DFT results

formula	space group	case	functional	remark	result
Hg4Te2SeS	I-42m, #121	mobile electrons	r2SCAN + SOC	The undoped crystal's own electrons and holes change the coefficient by 10 μV/K or more up to 10¹⁸ per cm³ at 300 K, up to 10¹⁹ at 600 K and up to 10¹⁹ at 900 K, and the second set's often at heavier doping and lower temperature too. Those values hang on the gap, and on giving electrons and holes the same relaxation time. r2SCAN usually makes a gap too narrow. HSE06 gives these bands no gap	peak relaxation-time-normalized power factor at 300 K with S at least 100 μV K⁻¹ in absolute value 1.4 ×10¹⁰ W/(m K² s)
InAlSe2	C2/c	electrons	r2SCAN + SOC	The undoped crystal's own electrons and holes change the coefficient by 10 μV/K or more up to 10¹⁸ per cm³ at 600 K and up to 10¹⁹ at 900 K, and the second set's often at heavier doping and lower temperature too. Those values hang on the gap, and on giving electrons and holes the same relaxation time. r2SCAN usually makes a gap too narrow. HSE06 gives these bands a gap of 0.56 eV	maximum S²σ/τ at 300 K 2.8 ×10¹⁰ W/(m K² s); maximum S²σ/τ at 600 K 9.8 ×10¹⁰ W/(m K² s); maximum S²σ/τ at 900 K 20 ×10¹⁰ W/(m K² s)
AgGa2AsSe2	I-4m2, #119	mobile electrons	HSE06 + SOC	-	maximum S²σ/τ at 300 K 1.2 ×10¹⁰ W/(m K² s); maximum S²σ/τ at 600 K 3.4 ×10¹⁰ W/(m K² s); maximum S²σ/τ at 900 K 7.1 ×10¹⁰ W/(m K² s)
MgHgSn2As4	I-4	electrons	r2SCAN + SOC	The undoped crystal's own electrons and holes change the coefficient by 10 μV/K or more up to 10¹⁸ per cm³ at 600 K and up to 10¹⁸ at 900 K, and the second set's often at heavier doping and lower temperature too. Those values hang on the gap, and on giving electrons and holes the same relaxation time. r2SCAN usually makes a gap too narrow. HSE06 gives these bands a gap of 0.41 eV	peak relaxation-time-normalized power factor at 300 K with S at least 100 μV K⁻¹ in absolute value 0.44 ×10¹⁰ W/(m K² s); peak relaxation-time-normalized power factor at 600 K with S at least 100 μV K⁻¹ in absolute value 1.5 ×10¹⁰ W/(m K² s); peak relaxation-time-normalized power factor at 900 K with S at least 100 μV K⁻¹ in absolute value 3.1 ×10¹⁰ W/(m K² s)
AgGeSbO5	C2/c, #15	holes in the valence band	HSE06 + SOC	The holes are so heavy that they may hop rather than move in bands, which the calculation assumes	maximum S²σ/τ at 300 K 10 ×10¹⁰ W/(m K² s); maximum S²σ/τ at 600 K 15 ×10¹⁰ W/(m K² s); maximum S²σ/τ at 900 K 15 ×10¹⁰ W/(m K² s)
Ge4Se3S	P-1	electrons	HSE06 + SOC	-	maximum S²σ/τ at 300 K 27 ×10¹⁰ W/(m K² s); maximum S²σ/τ at 600 K 60 ×10¹⁰ W/(m K² s); maximum S²σ/τ at 900 K 87 ×10¹⁰ W/(m K² s)
calcium zirconium trioxide (CaZrO3)	Cmcm, #63	mobile electrons	r2SCAN + SOC	-	peak relaxation-time-normalized power factor at 300 K with S at least 100 μV K⁻¹ in absolute value 4.6 ×10¹⁰ W/(m K² s); peak relaxation-time-normalized power factor at 600 K with S at least 100 μV K⁻¹ in absolute value 14 ×10¹⁰ W/(m K² s)
GaGeO3	P-31m	holes	r2SCAN + SOC	-	peak relaxation-time-normalized power factor at 300 K with S at least 100 μV K⁻¹ in absolute value 16 ×10¹⁰ W/(m K² s)
CuBSeS	I212121, #24	holes in the valence band	HSE06 + SOC	-	peak relaxation-time-normalized power factor at 300 K with S at least 100 μV K⁻¹ in absolute value 17 ×10¹⁰ W/(m K² s)
La3SbO7	Cmcm, #63	holes in the valence band	r2SCAN + SOC	-	maximum S²σ/τ at 300 K 7.7 ×10¹⁰ W/(m K² s); maximum S²σ/τ at 600 K 16 ×10¹⁰ W/(m K² s); maximum S²σ/τ at 900 K 18 ×10¹⁰ W/(m K² s)
calcium metaniobate (CaNb2O6)	Pbam, #55	mobile electrons	r2SCAN + SOC	-	maximum S²σ/τ at 300 K 5.3 ×10¹⁰ W/(m K² s); maximum S²σ/τ at 600 K 14 ×10¹⁰ W/(m K² s); maximum S²σ/τ at 900 K 23 ×10¹⁰ W/(m K² s)
TiGeO3	I4/m, #87	holes in the valence band	HSE06 + SOC	-	maximum S²σ/τ at 300 K 6.6 ×10¹⁰ W/(m K² s); maximum S²σ/τ at 600 K 19 ×10¹⁰ W/(m K² s); maximum S²σ/τ at 900 K 28 ×10¹⁰ W/(m K² s)
Na2PdC2	P-3m1, #164	holes in the valence band	r2SCAN + SOC	The undoped crystal's own electrons and holes change the coefficient by 10 μV/K or more up to 10¹⁹ per cm³ at 900 K, and the second set's often at heavier doping and lower temperature too. Those values hang on the gap, and on giving electrons and holes the same relaxation time. r2SCAN usually makes a gap too narrow. HSE06 gives these bands a gap of 1.49 eV	maximum S²σ/τ at 300 K 48 ×10¹⁰ W/(m K² s); maximum S²σ/τ at 600 K 110 ×10¹⁰ W/(m K² s); maximum S²σ/τ at 900 K 150 ×10¹⁰ W/(m K² s)
perovskite LiNiH3	-	mobile electrons	HSE06 + SOC	-	maximum S²σ/τ at 300 K 1.3 ×10¹⁰ W/(m K² s); maximum S²σ/τ at 600 K 0.62 ×10¹⁰ W/(m K² s); maximum S²σ/τ at 900 K 1.4 ×10¹⁰ W/(m K² s)
Sb3O4Cl	P2/c, #13	holes in the valence band	r2SCAN + SOC	-	maximum S²σ/τ at 300 K 12 ×10¹⁰ W/(m K² s); maximum S²σ/τ at 600 K 23 ×10¹⁰ W/(m K² s); maximum S²σ/τ at 900 K 28 ×10¹⁰ W/(m K² s)
Mg2ScNbN4	P2/m, #10	holes in the valence band	HSE06 + SOC	-	maximum S²σ/τ at 300 K 16 ×10¹⁰ W/(m K² s); maximum S²σ/τ at 600 K 45 ×10¹⁰ W/(m K² s); maximum S²σ/τ at 900 K 75 ×10¹⁰ W/(m K² s)